Task: estimate the PBEsol result for BaMgSbF (P4/nmm, No. 129).
Answer: lowest optical phonon at the zone centre (negative if imaginary) 65.71 cm⁻¹, mean lattice thermal conductivity at 300 K 3.432 W/(m K), lattice thermal conductivity across the c axis at 300 K 3.894 W/(m K) and mean lattice thermal conductivity at 300 K with a single isotope of each element 3.499 W/(m K)